Computed values

Ca2LaNaSe4 (space group Cmmm) by r²SCAN → conventional cell volume 436.6 Å³, number of formula units Z 2
CaMnSiO5 (space group C2/c) by B3LYP → unit cell volume 354.6 Å³, number of atoms in the cell 32
In3Ga3Sb2As4 (space group Cm) by GGA-PBEsol → volume of the unit cell (24 atoms) 656.7 Å³
PrNiSb (space group F-43m) by r²SCAN → volume of the unit cell 278.8 Å³, number of formula units Z 4
Pb3W2O9 (space group R-3c) by MACE-MPA-0 (machine-learned potential) → unit cell volume (hexagonal axes) 1288 Å³, number of formula units Z 6
YCu4Si3 (space group P4/mmm) by r²SCAN → volume of the unit cell 119.0 Å³, number of atoms in the cell 8
Li3Tl(NO3)4 (space group R32) by r²SCAN → unit cell volume (hexagonal axes) 687.0 Å³, number of formula units Z 3, volume per atom 11.45 Å³
Cd3Zn4SSe6 (space group Cm) by r²SCAN → volume of the unit cell 691.3 Å³, number of formula units Z 2
InAlN2 (space group P3m1) by PET-OMat-S (machine-learned potential) → unit cell volume 53.00 Å³, number of formula units Z 1
Ta2Al3Sn (space group Fmmm) by HSE → cell volume 520.0 Å³, number of atoms in the cell 24
LiSrSb (space group P4/nmm) by PET-MAD-S 1.6 (machine-learned potential) → cell volume V (Z = 2) 166.4 Å³
Pb2SbI (space group P3m1) by PET-MAD-S 1.6 (machine-learned potential) → volume of the conventional unit cell (Z = 1) 164.9 Å³, volume per atom 41.24 Å³